First-principles data

r2SCAN run on orthorhombic PtIrFeV (space group Pmmm) finished: unscreened Drude plasma energy = 4.48 eV, lowest principal unscreened plasma frequency = 3.97 eV, fraction of incident sunlight absorbed by an opaque specimen = 38 %, daylight transmission at 10 nm thickness = 9 %, spectral extent of optical hyperbolicity = 0.00 eV, mean imaginary part of the interband dielectric function from 800 to 2500 nm = 34
r2SCAN+rVV10 run on monoclinic Bi2NiSr (space group C2/m) finished: unscreened Drude plasma energy = 4.64 eV, lowest principal unscreened plasma frequency = 1.38 eV, lowest volume plasmon energy E_p = 13.12 eV, LSPR quality factor −ε′/ε″ (λ = 633 nm) = 0.98, fraction of incident sunlight absorbed by an opaque specimen = 40 %, daylight transmission at 10 nm thickness = 53 %
r2SCAN+rVV10 run on monoclinic La4SiPBr2 (space group P2/m) finished: unscreened Drude plasma energy = 3.29 eV, lowest principal unscreened plasma frequency = 2.24 eV, lowest volume plasmon energy E_p = 10.31 eV, fraction of incident sunlight absorbed by an opaque specimen = 58 %, daylight transmission at 10 nm thickness = 62 %, spectral extent of optical hyperbolicity = 0.24 eV
r2SCAN run on Ti4NbN5 (space group C2/m) finished: unscreened Drude plasma energy = 6.81 eV, lowest principal unscreened plasma frequency = 6.13 eV, lowest volume plasmon energy E_p = 2.98 eV, above-plasmon transparency window width = 0.00 eV, LSPR quality factor −ε′/ε″ (λ = 633 nm) = 3.8, fraction of incident sunlight absorbed by an opaque specimen = 20 %
r2SCAN run on orthorhombic In4Ni2MgCa (space group Amm2) finished: unscreened Drude plasma energy = 4.83 eV, lowest principal unscreened plasma frequency = 4.10 eV, lowest volume plasmon energy E_p = 12.11 eV, fraction of incident sunlight absorbed by an opaque specimen = 38 %, daylight transmission at 10 nm thickness = 22 %, spectral extent of optical hyperbolicity = 0.00 eV
r2SCAN run on rhombohedral Zn2RhBa (space group R3m) finished: unscreened Drude plasma energy = 3.67 eV, lowest principal unscreened plasma frequency = 2.19 eV, lowest volume plasmon energy E_p = 9.91 eV, LSPR quality factor −ε′/ε″ (λ = 633 nm) = 0.37, fraction of incident sunlight absorbed by an opaque specimen = 40 %, daylight transmission at 10 nm thickness = 32 %
r2SCAN run on La2Ni2Sb (space group P4/mbm) finished: unscreened Drude plasma energy = 3.06 eV, lowest principal unscreened plasma frequency = 2.53 eV, lowest volume plasmon energy E_p = 12.74 eV, fraction of incident sunlight absorbed by an opaque specimen = 43 %, daylight transmission at 10 nm thickness = 25 %, spectral extent of optical hyperbolicity = 0.00 eV
r2SCAN run on Mg8Ru (space group I4/mmm) finished: unscreened Drude plasma energy = 4.10 eV, lowest principal unscreened plasma frequency = 3.84 eV, lowest volume plasmon energy E_p = 12.17 eV, LSPR quality factor −ε′/ε″ (λ = 633 nm) = 0.35, fraction of incident sunlight absorbed by an opaque specimen = 31 %, daylight transmission at 10 nm thickness = 14 %
r2SCAN run on orthorhombic Rh5Sc2B4 (space group Fmmm) finished: unscreened Drude plasma energy = 3.26 eV, lowest principal unscreened plasma frequency = 2.69 eV, lowest volume plasmon energy E_p = 13.59 eV, LSPR quality factor −ε′/ε″ (λ = 633 nm) = 0.03, fraction of incident sunlight absorbed by an opaque specimen = 45 %, daylight transmission at 10 nm thickness = 24 %
r2SCAN run on monoclinic Sn3GaIr2Ca2 (space group Cm) finished: unscreened Drude plasma energy = 4.30 eV, lowest principal unscreened plasma frequency = 3.49 eV, lowest volume plasmon energy E_p = 15.08 eV, fraction of incident sunlight absorbed by an opaque specimen = 46 %, daylight transmission at 10 nm thickness = 33 %, spectral extent of optical hyperbolicity = 0.00 eV
r2SCAN run on tetragonal Al3Au4MgSr2 (space group P-4m2) finished: unscreened Drude plasma energy = 4.73 eV, lowest principal unscreened plasma frequency = 3.88 eV, lowest volume plasmon energy E_p = 8.47 eV, LSPR quality factor −ε′/ε″ (λ = 633 nm) = 0.89, fraction of incident sunlight absorbed by an opaque specimen = 28 %, daylight transmission at 10 nm thickness = 31 %
r2SCAN run on orthorhombic BiSn3Ta12 (space group Pmmm) finished: unscreened Drude plasma energy = 3.39 eV, lowest volume plasmon energy E_p = 19.53 eV, fraction of incident sunlight absorbed by an opaque specimen = 44 %, daylight transmission at 10 nm thickness = 17 %, spectral extent of optical hyperbolicity = 0.00 eV, mean imaginary part of the interband dielectric function from 800 to 2500 nm = 33
r2SCAN+rVV10 run on hexagonal NbTaTe4 (space group P-6m2) finished: unscreened Drude plasma energy = 1.73 eV, lowest principal unscreened plasma frequency = 0.84 eV, lowest volume plasmon energy E_p = 0.47 eV, above-plasmon transparency window width = 0.06 eV, fraction of incident sunlight absorbed by an opaque specimen = 65 %, daylight transmission at 10 nm thickness = 41 %
r2SCAN run on tetragonal Au4Ag4Sb (space group I4/mmm) finished: unscreened Drude plasma energy = 5.98 eV, LSPR quality factor −ε′/ε″ (λ = 633 nm) = 0.94, fraction of incident sunlight absorbed by an opaque specimen = 28 %, daylight transmission at 10 nm thickness = 28 %, spectral extent of optical hyperbolicity = 0.00 eV, mean imaginary part of the interband dielectric function from 800 to 2500 nm = 45
r2SCAN run on TiMo3As4 (space group Pm) finished: unscreened Drude plasma energy = 2.62 eV, lowest principal unscreened plasma frequency = 2.18 eV, lowest volume plasmon energy E_p = 21.29 eV, fraction of incident sunlight absorbed by an opaque specimen = 47 %, daylight transmission at 10 nm thickness = 26 %, spectral extent of optical hyperbolicity = 0.00 eV
r2SCAN run on tetragonal AlRu3Si2 (space group P4/mmm) finished: unscreened Drude plasma energy = 6.25 eV, lowest principal unscreened plasma frequency = 6.01 eV, lowest volume plasmon energy E_p = 1.60 eV, above-plasmon transparency window width = 0.00 eV, fraction of incident sunlight absorbed by an opaque specimen = 46 %, daylight transmission at 10 nm thickness = 42 %
r2SCAN run on orthorhombic RuMn3Nb4 (space group Pmmm) finished: unscreened Drude plasma energy = 4.73 eV, lowest principal unscreened plasma frequency = 4.09 eV, lowest volume plasmon energy E_p = 10.80 eV, fraction of incident sunlight absorbed by an opaque specimen = 40 %, daylight transmission at 10 nm thickness = 9 %, spectral extent of optical hyperbolicity = 0.00 eV
r2SCAN run on tetragonal Ga2RuNiSr (space group I-4m2) finished: unscreened Drude plasma energy = 2.36 eV, lowest principal unscreened plasma frequency = 1.38 eV, lowest volume plasmon energy E_p = 13.10 eV, LSPR quality factor −ε′/ε″ (λ = 633 nm) = 0.29, fraction of incident sunlight absorbed by an opaque specimen = 44 %, daylight transmission at 10 nm thickness = 31 %
r2SCAN run on monoclinic Ga4Ca3Ge4 (space group C2/m) finished: unscreened Drude plasma energy = 3.40 eV, lowest principal unscreened plasma frequency = 2.31 eV, lowest volume plasmon energy E_p = 13.83 eV, fraction of incident sunlight absorbed by an opaque specimen = 48 %, daylight transmission at 10 nm thickness = 22 %, spectral extent of optical hyperbolicity = 0.00 eV
r2SCAN run on orthorhombic Ag5MgBa6 (space group Cmmm) finished: unscreened Drude plasma energy = 3.55 eV, lowest principal unscreened plasma frequency = 3.35 eV, lowest volume plasmon energy E_p = 6.60 eV, fraction of incident sunlight absorbed by an opaque specimen = 49 %, daylight transmission at 10 nm thickness = 43 %, spectral extent of optical hyperbolicity = 0.00 eV
r2SCAN run on Mg2Ag3Zn3 (space group Pmmm) finished: unscreened Drude plasma energy = 8.22 eV, lowest principal unscreened plasma frequency = 7.92 eV, lowest volume plasmon energy E_p = 9.63 eV, LSPR quality factor −ε′/ε″ (λ = 633 nm) = 1.2, fraction of incident sunlight absorbed by an opaque specimen = 19 %, daylight transmission at 10 nm thickness = 21 %
r2SCAN run on tetragonal Ga2Pt8As (space group P4/mmm) finished: unscreened Drude plasma energy = 2.72 eV, lowest volume plasmon energy E_p = 21.47 eV, LSPR quality factor −ε′/ε″ (λ = 633 nm) = 0.03, fraction of incident sunlight absorbed by an opaque specimen = 38 %, daylight transmission at 10 nm thickness = 10 %, spectral extent of optical hyperbolicity = 0.00 eV
r2SCAN run on monoclinic Cu3Pd2Y2 (space group C2/m) finished: unscreened Drude plasma energy = 4.40 eV, lowest principal unscreened plasma frequency = 3.23 eV, lowest volume plasmon energy E_p = 8.59 eV, LSPR quality factor −ε′/ε″ (λ = 633 nm) = 0.68, fraction of incident sunlight absorbed by an opaque specimen = 36 %, daylight transmission at 10 nm thickness = 37 %
r2SCAN run on tetragonal MoW2 (space group I4/mmm) finished: unscreened Drude plasma energy = 7.66 eV, lowest volume plasmon energy E_p = 10.54 eV, fraction of incident sunlight absorbed by an opaque specimen = 37 %, daylight transmission at 10 nm thickness = 16 %, spectral extent of optical hyperbolicity = 0.00 eV, mean imaginary part of the interband dielectric function from 800 to 2500 nm = 20
r2SCAN run on orthorhombic NbScB3 (space group Cmcm) finished: unscreened Drude plasma energy = 4.59 eV, lowest principal unscreened plasma frequency = 3.76 eV, lowest volume plasmon energy E_p = 21.23 eV, fraction of incident sunlight absorbed by an opaque specimen = 48 %, daylight transmission at 10 nm thickness = 27 %, spectral extent of optical hyperbolicity = 0.00 eV
r2SCAN run on Ba2PdO4 (space group I4/mmm) finished: unscreened Drude plasma energy = 3.06 eV, lowest principal unscreened plasma frequency = 0.50 eV, lowest volume plasmon energy E_p = 2.30 eV, interband transition threshold = 0.42 eV, above-plasmon transparency window width = 0.00 eV, fraction of incident sunlight absorbed by an opaque specimen = 66 %
r2SCAN run on NaCl-type protactinium monocarbide finished: unscreened Drude plasma energy = 5.61 eV, lowest volume plasmon energy E_p = 5.39 eV, interband transition threshold = 0.91 eV, fraction of incident sunlight absorbed by an opaque specimen = 51 %, daylight transmission at 10 nm thickness = 41 %, mean imaginary part of the interband dielectric function from 800 to 2500 nm = 7.0
r2SCAN run on rhombohedral GaInRh2Sc4 (space group R-3m) finished: unscreened Drude plasma energy = 4.75 eV, lowest volume plasmon energy E_p = 13.19 eV, fraction of incident sunlight absorbed by an opaque specimen = 45 %, daylight transmission at 10 nm thickness = 51 %, spectral extent of optical hyperbolicity = 0.00 eV, mean imaginary part of the interband dielectric function from 800 to 2500 nm = 26
r2SCAN run on ZrPd9Bi2 (space group P4/mmm) finished: unscreened Drude plasma energy = 3.24 eV, lowest principal unscreened plasma frequency = 2.55 eV, LSPR quality factor −ε′/ε″ (λ = 633 nm) = 0.00, fraction of incident sunlight absorbed by an opaque specimen = 40 %, daylight transmission at 10 nm thickness = 16 %, spectral extent of optical hyperbolicity = 0.00 eV
r2SCAN run on MgIr3Al2 (space group Cmmm) finished: unscreened Drude plasma energy = 6.32 eV, lowest principal unscreened plasma frequency = 6.10 eV, lowest volume plasmon energy E_p = 20.03 eV, fraction of incident sunlight absorbed by an opaque specimen = 42 %, daylight transmission at 10 nm thickness = 32 %, spectral extent of optical hyperbolicity = 0.00 eV
r2SCAN run on TiVSi2As2 (space group P4mm) finished: unscreened Drude plasma energy = 3.18 eV, lowest principal unscreened plasma frequency = 1.83 eV, lowest volume plasmon energy E_p = 20.00 eV, fraction of incident sunlight absorbed by an opaque specimen = 49 %, daylight transmission at 10 nm thickness = 16 %, spectral extent of optical hyperbolicity = 0.00 eV
r2SCAN run on tetragonal In2La4C (space group I4_1/amd) finished: unscreened Drude plasma energy = 2.36 eV, lowest principal unscreened plasma frequency = 1.68 eV, lowest volume plasmon energy E_p = 11.18 eV, LSPR quality factor −ε′/ε″ (λ = 633 nm) = 0.15, fraction of incident sunlight absorbed by an opaque specimen = 44 %, daylight transmission at 10 nm thickness = 25 %